First-principles data

Calculations on tetragonal Al₂FeCu₂ (space group #139) with DFT-r2SCAN yield a DOS within ~0.2 eV of EF of 0.318 states/eV per atom.
With DFT-PBEsol, we obtain for tetragonal YAg₅As (space group #123) a DOS within ~0.2 eV of EF of 0.434 states/eV per atom.